DFT results

AgCu3In2 (space group P3m1); PET-OMat-S (machine-learned potential); ΔE_f: 0.19 eV atom⁻¹
K2CdSnI6 (space group R3); PBEsol; ΔE_f: -1.08 eV atom⁻¹
KCuFeO2F2 (space group P4/nmm); r2SCAN+U; ΔE_f: -1.90 eV atom⁻¹
YIn2GaN4 (space group Pmm2); optB88-vdW (remark: doubtful: it includes the strain energy of another functional's geometry); ΔE_f: -0.56 eV atom⁻¹
Ag3Au4Ga4 (space group P-1); r2SCAN; ΔE_f: -0.08 eV atom⁻¹
Li2USnSe4 (space group P2/m); r2SCAN; ΔE_f: -1.22 eV atom⁻¹
Pa2S5 (space group C2/c); r2SCAN; ΔE_f: -1.77 eV atom⁻¹
CaS2O7 (space group P-1); PBEsol; ΔE_f: -1.92 eV atom⁻¹
Ru3Sn7 (space group Im-3m); B3LYP; ΔE_f: -0.09 eV atom⁻¹
TiCu2Al3 (space group P4/mmm); HSE06; ΔE_f: -0.31 eV atom⁻¹
LaRhCu2 (space group Pmmn); r2SCAN; ΔE_f: -0.34 eV atom⁻¹
YO (space group Pmmn); r2SCAN; ΔE_f: -3.13 eV atom⁻¹
Pb4Hf3TeO13 (space group R3m); r2SCAN; ΔE_f: -2.36 eV atom⁻¹
Li6Be3Si2Ge (space group Imm2); optB88-vdW; ΔE_f: -0.21 eV atom⁻¹
Ag2CuI3 (space group Cmc21); r2SCAN+rVV10; ΔE_f: -0.22 eV atom⁻¹
LaAlSi2 (space group P-3m1); r2SCAN; ΔE_f: -0.56 eV atom⁻¹